{"formula": "Ca2As2O7", "sg": "P-1", "xc": "r2SCAN", "Pugh's ductility index (B/G)": 1.95, "longitudinal acoustic velocity [km/s]": 6.21, "shear wave velocity [km/s]": 3.43, "Debye-averaged speed of sound [km/s]": 3.82, "Θ_D [K]": 484, "minimum lattice thermal conductivity κ_min [W/(m K)]": 1.3}
{"formula": "Mg6Zn5In", "sg": "P2/m, no. 10", "xc": "r2SCAN", "remark": "metallic, and in good metals electrons carry most of the heat", "Pugh's ductility index (B/G)": 3.00, "longitudinal acoustic velocity [km/s]": 4.21, "shear wave velocity [km/s]": 2.02, "Debye-averaged speed of sound [km/s]": 2.27, "Θ_D [K]": 257, "minimum lattice thermal conductivity κ_min [W/(m K)]": 0.66}
{"formula": "Fe9Ge", "sg": "C2/m", "xc": "r2SCAN", "remark": "metallic, and in good metals electrons carry most of the heat", "Pugh's ductility index (B/G)": 2.12, "longitudinal acoustic velocity [km/s]": 5.91, "shear wave velocity [km/s]": 3.18, "Debye-averaged speed of sound [km/s]": 3.55, "Θ_D [K]": 464, "minimum lattice thermal conductivity κ_min [W/(m K)]": 1.3}
{"formula": "La2RuAg", "sg": "P2/m, no. 10", "xc": "r2SCAN", "remark": "metallic, and in good metals electrons carry most of the heat", "Pugh's ductility index (B/G)": 3.48, "longitudinal acoustic velocity [km/s]": 3.20, "shear wave velocity [km/s]": 1.46, "Debye-averaged speed of sound [km/s]": 1.64, "Θ_D [K]": 167, "minimum lattice thermal conductivity κ_min [W/(m K)]": 0.39}